First-principles data

r2SCAN run on La5CuGe3 (P63/mcm) finished: unit cell volume (18 atoms) = 503.6 Å³
PBEsol run on zirconium vanadium carbide ZrVC₂ (P4/mmm) finished: unit cell volume (4 atoms) = 43.35 Å³
r2SCAN run on MgCaK₃SbO₆ (C2) finished: unit cell volume = 337.7 Å³, number of atoms in the cell = 24
r2SCAN run on ordered LaCuAl₂.₅Ga₀.₅ (Amm2) finished: unit cell volume (20 atoms) = 389.0 Å³, volume per atom = 19.45 Å³
r2SCAN run on Rb2SBr6 (Fm-3m) finished: unit cell volume = 1153 Å³, number of atoms in the cell = 36
r2SCAN run on gold rhodium fluoride AuRhF₆ (R3̄) finished: unit cell volume (hexagonal axes, Z = 3) = 312.2 Å³
r2SCAN run on tungsten germanide W₆Ge (P2₁/m) finished: unit cell volume (Z = 2) = 223.0 Å³
r2SCAN run on zirconium tin oxide Zr₅Sn₄O₁₅ (P1̄) finished: unit cell volume (Z = 2) = 639.8 Å³, volume per atom = 13.33 Å³
r2SCAN run on ScHfAg₂Sn₂ intermetallic (P3m1) finished: unit cell volume (Z = 1) = 125.3 Å³
PET-OMat-S (machine-learned potential) run on niobium aluminum nitride Nb₂AlN (P6₃/mmc) finished: unit cell volume = 114.1 Å³, number of formula units Z = 2
PET-OMat-S (machine-learned potential) run on Co2PdCu3Sn2 (Fmmm) finished: unit cell volume = 914.3 Å³, number of formula units Z = 8
r2SCAN+U+rVV10 run on sodium tin vanadium chloride NaSn₂VCl₈ (P2/m) finished: unit cell volume (12 atoms) = 314.3 Å³
r2SCANh run on Ta₇La₈SiO₃₁F (P1) finished: unit cell volume (Z = 1) = 643.2 Å³, volume per atom = 13.40 Å³
r2SCAN run on SnZnO2 (P3m1) finished: unit cell volume (Z = 3) = 195.7 Å³, volume per atom = 16.31 Å³
HSE06 run on TaCuPtPd (I-4m2) finished: unit cell volume = 117.7 Å³, number of formula units Z = 2
r2SCAN+rVV10 run on InZn₂PN₄ (Pc) finished: unit cell volume (16 atoms) = 183.7 Å³
CHGNet 0.3.0 (machine-learned potential) run on Fe₂Na₂OTe₂ (I4/mmm) finished: unit cell volume (14 atoms) = 290.2 Å³
PBE run on Nb₃Ta₃C₅N (C2) finished: unit cell volume (24 atoms) = 291.5 Å³
r2SCAN run on Ba2Au4Zn3In (P-4m2) finished: unit cell volume = 235.9 Å³, number of atoms in the cell = 10, volume per atom = 23.59 Å³
r2SCAN+rVV10 run on Li3NbSe4 (Pna21) finished: unit cell volume (Z = 4) = 781.4 Å³
r2SCAN run on scheelite-type YAsO4 (I41/a) finished: unit cell volume (24 atoms) = 280.3 Å³
PET-OMAD-S (machine-learned potential) run on ordered Mg₀.₅Zn₀.₅PbS₂ (I4̄) (remark: doubtful: the cell's symmetry or starting geometry may have kept it from a lower structure) finished: unit cell volume (16 atoms) = 422.7 Å³
SCAN run on MgRuGa (Pmmm) finished: unit cell volume (3 atoms) = 53.19 Å³, volume per atom = 17.73 Å³
MEAM (force field) run on V (Im-3m) finished: unit cell volume = 27.85 Å³, number of atoms in the cell = 2, volume per atom = 13.92 Å³